Computed values

When strontium hydride chloride (SrHCl) (P4/nmm) is calculated with r2SCAN, the constant-volume heat capacity at 50 K is 18.3 J/(mol K), the constant-volume heat capacity at 100 K is 36.9 J/(mol K), the constant-volume heat capacity at 200 K is 48.0 J/(mol K), the constant-volume heat capacity at 298 K is 54.9 J/(mol K), the constant-volume heat capacity at 600 K is 66.9 J/(mol K) and the constant-volume heat capacity at 1000 K is 71.7 J/(mol K).

When Ca2Os2Si2C (C2/m) is calculated with r2SCAN, the energy above the ground-state hull is 0.0 meV/atom, the cohesive energy (E_coh) is 5.91 eV/atom, the density of states at the Fermi energy is 0.36 per eV per atom, the bare Sommerfeld coefficient is 5.88 mJ/(mol K²), the ρ_calc is 7.21 g/cm3 and the ΔHf (incl. SOC) is -0.565 eV/atom.

We ran r2SCAN on intermetallic Sc3Au2In (P-3m1) and found that its energy above the ground-state hull is 2 meV/atom, its cohesive energy (E_coh) is 4.32 eV/atom, its density of states at the Fermi energy is 0.64 per eV per atom, its bare Sommerfeld coefficient is 9.00 mJ/(mol K²), its ρ_calc is 8.81 g/cm3 and its ΔHf (incl. SOC) is -0.794 eV/atom.

We ran r2SCAN+rVV10 on a-Si0.81Al0.1B0.09O0.35N1.04 (remark: a learned potential made the glass) and found that its vibrational entropy at 300 K is 1.25 k_B per atom and its zero-point energy per atom is 111 meV/atom.

When intermetallic TaPt (P4/nmm) is calculated with r2SCAN, the lowest ω_opt(Γ) (< 0 if imaginary) is 112.0 cm-1, the mean coefficient of linear thermal expansion at T = 300 K is 6.781 ×10⁻⁶ K⁻¹, the Grüneisen parameter at 300 K is 2.088, the Cp(300 K) is 49.54 J/(mol K) and the standard entropy at 298.15 K is 79.52 J/(mol K).

When Ba2Cu2CoAmO7 (Pmmm) is calculated with r2SCAN+U, the density of states at the Fermi energy is 0.25 per eV per atom, the bare Sommerfeld coefficient is 7.5 mJ/(mol K²), the ρ_calc is 7.69 g/cm3, the ΔHf (incl. SOC) is -2.113 eV/atom and the N(EF) including spin-orbit coupling is 0.24 per eV per atom.

We ran r2SCAN+rVV10 on a-ZrO2-HfO2-TiO2-La2O3 (molar ratio 40.4:29.5:20.8:9.3) (remark: a learned potential made the glass) and found that its vibrational entropy at 300 K is 2.41 k_B per atom and its zero-point energy per atom is 66.7 meV/atom.

When intermetallic TiNb14Ir (Cmmm) is calculated with r2SCAN, the energy above the ground-state hull is 30 meV/atom, the cohesive energy (E_coh) is 6.48 eV/atom, the density of states at the Fermi energy is 1.16 per eV per atom, the bare Sommerfeld coefficient is 43.8 mJ/(mol K²), the ρ_calc is 9.07 g/cm3 and the ΔHf (incl. SOC) is -0.111 eV/atom.

We ran r2SCAN on Sc4NSe2S (P2/m) and found that its energy above the ground-state hull is 101 meV/atom, its cohesive energy (E_coh) is 5.53 eV/atom, its density of states at the Fermi energy is 0.39 per eV per atom, its bare Sommerfeld coefficient is 7.36 mJ/(mol K²) and its ρ_calc is 4.60 g/cm3.

We ran r2SCAN on intermetallic TaCr2 (P6_3/mmc) and found that its energy above the ground-state hull is 72 meV/atom, its cohesive energy (E_coh) is 4.91 eV/atom, its density of states at the Fermi energy is 0.76 per eV per atom, its bare Sommerfeld coefficient is 5.40 mJ/(mol K²), its ρ_calc is 11.53 g/cm3 and its ΔHf (incl. SOC) is 0.064 eV/atom. As measured, it has a density of 11.2 g/cm³ (C14). As measured, TaCr2 (phase not stated) has a formation enthalpy of -6.45 kcal/mol (298 K).

When intermetallic TiPtCu (I4mm) is calculated with r2SCAN, the energy above the ground-state hull is 0.0 meV/atom, the cohesive energy (E_coh) is 5.44 eV/atom, the density of states at the Fermi energy is 0.48 per eV per atom, the bare Sommerfeld coefficient is 3.42 mJ/(mol K²), the ρ_calc is 11.8 g/cm3 and the ΔHf (incl. SOC) is -0.671 eV/atom.

We ran r2SCAN+U on SrNiTeO6 (P312) and found that its phonon entropy at 50 K is 10.8 J/(mol K), its phonon entropy at 100 K is 39.6 J/(mol K), its phonon entropy at 200 K is 101.7 J/(mol K), its phonon entropy at 298 K is 158.4 J/(mol K), its phonon entropy at 600 K is 288.9 J/(mol K) and its phonon entropy at 1000 K is 396.9 J/(mol K).

We ran r2SCAN on intermetallic La2RhAu (Amm2) and found that its energy above the ground-state hull is 15 meV/atom, its cohesive energy (E_coh) is 5.02 eV/atom, its density of states at the Fermi energy is 0.60 per eV per atom, its bare Sommerfeld coefficient is 5.64 mJ/(mol K²), its ρ_calc is 9.32 g/cm3 and its ΔHf (incl. SOC) is -0.853 eV/atom.

We ran r2SCAN+rVV10 on ordered In0.5Ga2.5As2 (R3m) and found that its energy above the ground-state hull is 61 meV/atom, its cohesive energy (E_coh) is 3.30 eV/atom, its density of states at the Fermi energy is 0.08 per eV per atom, its bare Sommerfeld coefficient is 0.90 mJ/(mol K²) and its ρ_calc is 5.37 g/cm3.

We ran r2SCAN on intermetallic YTi2Fe9 (R-3m) and found that its energy above the ground-state hull is 4 meV/atom, its cohesive energy (E_coh) is 4.73 eV/atom, its density of states at the Fermi energy is 0.41 per eV per atom, its bare Sommerfeld coefficient is 11.6 mJ/(mol K²) and its ρ_calc is 6.83 g/cm3.

When intermetallic Fe2NiPd6 (Fmmm) is calculated with r2SCAN, the energy above the ground-state hull is 0.0 meV/atom, the cohesive energy (E_coh) is 4.44 eV/atom, the density of states at the Fermi energy is 0.51 per eV per atom, the bare Sommerfeld coefficient is 10.80 mJ/(mol K²) and the ρ_calc is 10.68 g/cm3.

We ran PBEsol+DMFT on intermetallic Re2NiSn3 (Cmmm) and found that its electronic specific heat coefficient Cel/T is 6.690 mJ/(mol K²).

When intermetallic TiCrAl6 (P4/mmm) is calculated with PBEsol+DMFT, the electronic specific heat coefficient Cel/T is 108.72 mJ/(mol K²).

We ran PBEsol+DMFT on Nb2H (C222) and found that its electronic specific heat coefficient Cel/T is 4.821 mJ/(mol K²).

When intermetallic LaIrCuIn5 (Imm2) is calculated with r2SCAN, the energy above the ground-state hull is 84 meV/atom, the cohesive energy (E_coh) is 3.75 eV/atom, the density of states at the Fermi energy is 0.39 per eV per atom, the bare Sommerfeld coefficient is 7.28 mJ/(mol K²), the ρ_calc is 8.94 g/cm3 and the ΔHf (incl. SOC) is -0.381 eV/atom.

We ran r2SCAN on tetragonal SFRO (Sr2FeReO6) and found that its energy above the ground-state hull is 0.0 meV/atom, its cohesive energy (E_coh) is 5.71 eV/atom, its density of states at the Fermi energy is 0.26 per eV per atom, its bare Sommerfeld coefficient is 6.2 mJ/(mol K²), its ρ_calc is 6.98 g/cm3 and its ΔHf (incl. SOC) is -2.425 eV/atom.

When Ti2CN (P6_3/mmc) is calculated with PBEsol+DMFT, the electronic specific heat coefficient Cel/T is 4.352 mJ/(mol K²).

We ran r2SCAN+rVV10 on thallium vanadium selenide (Tl3VSe4) (I-43m) and found that its phonon entropy at 50 K is 112.8 J/(mol K), its phonon entropy at 100 K is 209.6 J/(mol K), its phonon entropy at 200 K is 328.0 J/(mol K), its phonon entropy at 298 K is 403.2 J/(mol K), its phonon entropy at 600 K is 539.2 J/(mol K) and its phonon entropy at 1000 K is 640.0 J/(mol K).

We ran r2SCAN+U on strontium cerium vanadium oxide (SrCe3V4O16) (P-4m2) and found that its energy above the ground-state hull is 0.0 meV/atom, its density of states at the Fermi energy is 0.56 per eV per atom, its bare Sommerfeld coefficient is 31.9 mJ/(mol K²) and its ρ_calc is 4.60 g/cm3.

We ran PBEsol+DMFT on chromium aluminum carbide (Cr2AlC) (R-3m) and found that its electronic specific heat coefficient Cel/T is 23.008 mJ/(mol K²). Experiment gives Cr2AlC (Cr2AlC type, P63/mmc) a Sommerfeld coefficient of 17.148 mJ/(mol K²) (specific heat).

We ran r2SCAN on V5Mn3 (P4/mmm) and found that its energy above the ground-state hull is 13 meV/atom, its cohesive energy (E_coh) is 4.29 eV/atom, its density of states at the Fermi energy is 0.51 per eV per atom, its bare Sommerfeld coefficient is 9.68 mJ/(mol K²) and its ρ_calc is 6.89 g/cm3.

When intermetallic La2IrPdAu (P4/nmm) is calculated with r2SCAN, the energy above the ground-state hull is 79 meV/atom, the cohesive energy (E_coh) is 5.30 eV/atom, the density of states at the Fermi energy is 0.34 per eV per atom, the bare Sommerfeld coefficient is 4.00 mJ/(mol K²), the ρ_calc is 10.59 g/cm3 and the ΔHf (incl. SOC) is -0.774 eV/atom.

We ran r2SCAN on Cu7In3 with Sn on 2 of 12 In sites and found that its volume change on formation from the elements is -9.50 %, its enthalpy of formation from the elements is -0.0324 eV/atom and its energy relative to competing phases is 0.0044 eV/atom.

We ran PET-MAD, harmonic, at constant volume, on a structure that the potential relaxed and DFT didn't on palladium indium arsenide (Pd3InAs3) (Pm) and found that its MLIP harmonic CV(298 K) is 165.9 J/(mol K).

When intermetallic TiPd2Co (P4/mmm) is calculated with PBEsol+DMFT, the electronic specific heat coefficient Cel/T is 23.464 mJ/(mol K²).

We ran r2SCAN+rVV10 on SrAgMnTe3 (P21/m) and found that its energy above the ground-state hull is 76 meV/atom, its cohesive energy (E_coh) is 3.50 eV/atom, its density of states at the Fermi energy is 0.47 per eV per atom, its bare Sommerfeld coefficient is 6.66 mJ/(mol K²), its ρ_calc is 6.32 g/cm3 and its ΔHf (incl. SOC) is -0.820 eV/atom.

When VAuGa (P21/m) is calculated with r2SCAN, the energy above the ground-state hull is 3 meV/atom, the cohesive energy (E_coh) is 3.88 eV/atom, the density of states at the Fermi energy is 0.38 per eV per atom, the bare Sommerfeld coefficient is 2.70 mJ/(mol K²), the ρ_calc is 11.25 g/cm3 and the ΔHf (incl. SOC) is -0.246 eV/atom.